DFT (r2SCAN) predicts that Sn2Ta (space group P6_222, #180) has a total spin moment per formula unit of 0.00 μB.
WC gives PbMnTeO6 (space group P312, #149) (remark: not the ground state) a total spin moment per formula unit of 3.00 μB.
r²SCAN+rVV10 gives Bi2OsGd6 (space group P-62m, #189) (remark: the magnetic order is undecided) a total spin moment per formula unit of 47.12 μB.
r²SCAN+rVV10 gives marcasite-type FeP2 (space group Pnnm) a total spin moment per formula unit of 0.00 μB.
DFT (r2SCAN) predicts that Zn7Ru9Sb8 (space group Fm-3m, #225) has a total spin moment per formula unit of 0.00 μB.
r²SCAN+U predicts that Ti2MnO6 (space group Pbcn, #60) (remark: the magnetic order is undecided) has a total spin moment per formula unit of 3.00 μB.
r²SCAN+rVV10 predicts that SnMgNa2Te4 (space group I-42m, #121) has a total spin moment per formula unit of 0.00 μB.
PBE+U predicts that Cr4Zn3Fe5O16 (space group C222, #21) (remark: another spin order may be lower) has a total spin moment per formula unit of 4.00 μB.
DFT (LDA) gives Ag3CuCo2Sn2 (space group P-4m2) a total spin moment per formula unit of 0.15 μB.
DFT (PBEsol) gives Cs2PdSe2 (space group Immm) a total spin moment per formula unit of 0.00 μB.
DFT (LDA) predicts that SnVS4 (space group P2/m, #10) (remark: another spin order may be lower) has a total spin moment per formula unit of 0.56 μB.
r²SCAN+rVV10 gives TcHg4Cu8Si3Te8Se8 (space group C2, #5) a total spin moment per formula unit of 0.00 μB.
DFT (r2SCAN) predicts that Pt3Ni5O12 (space group R3c, #161) (remark: the magnetic order is undecided) has a total spin moment per formula unit of 8.0 μB.
r²SCAN+rVV10 gives HfNa2Te3 (space group C2/m, #12) a total spin moment per formula unit of 0.00 μB.
DFT (r2SCAN) predicts that Hf3SrRa2O9 (space group Fmmm, #69) has a total spin moment per formula unit of 0.00 μB.
DFT (r2SCAN) gives Pd9Y3B2 (space group P4/mmm, #123) a total spin moment per formula unit of 0.00 μB.
r²SCAN+rVV10 predicts that Cs2Ge2SiO7 (space group Pmn2_1, #31) has a total spin moment per formula unit of 0.00 μB.
r²SCAN+U gives RbK2MoO4 (space group Fmm2) a total spin moment per formula unit of 0.00 μB.
DFT (r2SCAN) gives Ag2Rb2F5 (space group P4/mmm, #123) (remark: the magnetic order is undecided) a total spin moment per formula unit of 0.00 μB.
DFT (r2SCAN) gives VMg2BiO6 (space group Cmcm, #63) a total spin moment per formula unit of 0.00 μB.
DFT (r2SCAN) predicts that NbCo2Ni2Ag (space group Imm2) (remark: another spin order may be lower) has a total spin moment per formula unit of 2.88 μB.
DFT (r2SCAN) gives RhAlF6 (space group Imma, #74) a total spin moment per formula unit of 0.00 μB.
hybrid DFT (HSE06) gives rhombohedral perovskite NiPrO3 a total spin moment per formula unit of 3.0 μB.
DFT (r2SCAN) predicts that WOs2Te3 (space group P4/mmm, #123) has a total spin moment per formula unit of 1.39 μB.